Computed values

AlB2-type ScB2 (space group P6/mmm); DFT-PBEsol; average linear thermal expansion coefficient at 300 K: 5.596 ×10⁻⁶ K⁻¹; heat-capacity-weighted average of the mode Grüneisen parameters at 300 K: 1.228; Cp(300 K): 48.81 J/(mol K); S(298.15 K): 32.91 J/(mol K) [expt.: linear thermal expansion coefficient = 7.1 10⁻⁶/K (293 to 873 K, average over directions)]
orthorhombic Na3ErCl6 (space group Fddd, no. 70); r2SCAN+rVV10, harmonic; band-edge frequency ratio f_upper/f_lower of the first phononic bandgap calculated with r2SCAN (1 if no gap exists): 1; zero-point vibrational energy (ZPVE) from the r2SCAN meta-GGA: 28.5 meV atom⁻¹; r2SCAN vibrational entropy at 298 K: 363 J/(mol K)
monoclinic Na2MgGeO4 (space group Pc, no. 7), element: Na; a learned potential, harmonic, at constant volume, on a structure that the potential relaxed and DFT didn't; harmonic phonon heat capacity at 298 K calculated with a machine-learned potential: 151.2 J/(mol K)
tetragonal PdHg2 (space group P4/mmm, no. 123); DFT-PBEsol; lowest zone-centre optic mode frequency (negative when imaginary): 47.34 cm-1; average linear thermal expansion coefficient at 300 K: 11.69 ×10⁻⁶ K⁻¹; α⊥c(300 K): 15.72 ×10⁻⁶ K⁻¹; αc at 300 K: 3.637 ×10⁻⁶ K⁻¹; heat-capacity-weighted average of the mode Grüneisen parameters at 300 K: 1.573; Cp(300 K): 75.24 J/(mol K)
orthorhombic perovskite TmRhO3; r2SCAN, harmonic; band-edge frequency ratio f_upper/f_lower of the first phononic bandgap calculated with r2SCAN (1 if no gap exists): 1; zero-point vibrational energy (ZPVE) from the r2SCAN meta-GGA: 65.2 meV atom⁻¹; r2SCAN vibrational entropy at 298 K: 102.0 J/(mol K)
B2 YIn (space group Pm-3m, no. 221); PET-OMAD-S (machine-learned potential); average linear thermal expansion coefficient at 300 K: 16.14 ×10⁻⁶ K⁻¹; heat-capacity-weighted average of the mode Grüneisen parameters at 300 K: 1.793; Cp(300 K): 49.92 J/(mol K); S(298.15 K): 87.90 J/(mol K)
Rb2Ca9Se9 (space group I4/mmm); r2SCAN+rVV10, harmonic, at constant volume; molar heat capacity at constant volume at 298 K (harmonic, r²SCAN): 478 J/(mol K)
rhombohedral Ti7C (space group R3m, no. 160); PBEsol, harmonic, at constant volume; isochoric heat capacity at T = 298 K from harmonic lattice dynamics (DFT-PBEsol): 171.2 J/(mol K)
BaGaGeH (space group P3m1); DFT-PBEsol; S(298.15 K): 120.96 J/(mol K)
orthorhombic Co2CrBr6 (space group Pnnm, no. 58); a learned potential, harmonic, on a structure that the potential relaxed and DFT didn't; upper-to-lower edge frequency ratio of the lowest phonon band gap (machine-learning potential, 1 if no gap): 1.04; zero-point vibrational energy (ZPVE) from a machine-learning interatomic potential: 23.7 meV atom⁻¹; vibrational entropy at 298 K from a machine-learning potential: 368.1 J/(mol K)
γ-TiAl (space group P4/mmm); PET-OMAD-S (machine-learned potential); lowest zone-centre optic mode frequency (negative when imaginary): 267.6 cm-1; average linear thermal expansion coefficient at 300 K: 10.40 ×10⁻⁶ K⁻¹; heat-capacity-weighted average of the mode Grüneisen parameters at 300 K: 1.418; Cp(300 K): 45.18 J/(mol K); S(298.15 K): 48.20 J/(mol K) [expt.: TiAl (δ): standard entropy = 52.3 J/(mol K) (298 K); TiAl (L1_0, P4/mmm): linear thermal expansion coefficient = 11 10⁻⁶/K]
tetragonal titanium diantimonide (TiSb2) (space group I4/mcm, no. 140), element: Sb; PBEsol, harmonic; upper bound over lower bound of the lowest phononic bandgap from DFT-PBEsol (taken as 1 without a gap): 1; phonon zero-point energy (ZPE) with the PBEsol functional: 29.4 meV atom⁻¹; vibrational entropy at 298 K (PBEsol): 104.4 J/(mol K); normalized first moment of the Sb partial phonon DOS (PBEsol): 121 cm-1; mean force constant of Sb (PBEsol): 118 N/m; DFT-PBEsol per-axis ⟨u²⟩^(1/2) of Sb at T = 0 K: 0.0358 angstrom